First-principles data

Compound & Space group & Theory & Result \\
\hline
Ti$_2$TaZrSi$_4$ & #47 & WC+SOC & calculated energy gap 0.00 eV \\
Cd$_2$LaCsCl$_8$ & #2 & r2SCAN+rVV10 & d$_{NN}$(Cd–Cl) 2.53 angstrom; d$_{NN}$(La–Cl) 2.77 angstrom; d$_{NN}$(Cs–Cl) 3.38 angstrom \\
WCaSrBaO$_6$ & #216 & LDA & calculated energy gap 2.84 eV \\
Cu3GeSe2S2 & Fmm2 & r²SCAN & elastic shear modulus 29.7 GPa; E-modulus 79.2 GPa; Poisson's coefficient ν 0.33; ρ 5.18 g/cm³; bulk modulus (K) 78.7 GPa; universal anisotropy index A^U 0.86 \\
Zn$_2$CdMgS$_4$ & #7 & r2SCANh, of the electrons alone, at long wavelengths & birefringence 0.021; index of refraction 2.174 \\
K$_3$BSe$_3$ & #15 & HSE06 & calculated smallest direct band-gap energy E$_g$,dir 3.23 eV; calculated energy gap including spin-orbit interaction 3.14 eV \\
PtFeV$_2$N & #123 & r²SCAN & elastic shear modulus 127 GPa; E-modulus 318 GPa; Poisson's coefficient ν 0.25; ρ 10.2 g/cm³; bulk modulus (K) 208 GPa; universal anisotropy index A^U 0.09 \\
InPO$_4$·H$_2$O & #2 & r²SCAN & elastic constant C$_{45}$ 0.3 GPa; elastic constant C$_{46}$ 0.3 GPa; elastic constant C$_{56}$ -2.9 GPa \\